Computed values

At the r2SCAN+rVV10 level, stannite-type CuZn$_{2}$GaS$_{4}$ shows a LTC in the direction of easiest heat flow at 300 K from the phonon Boltzmann equation at the r2SCAN level of 18.29 W/m·K. According to HSE06, Fr3MnH5 (I4/mcm) has a calculated band-gap energy of 3.02 eV.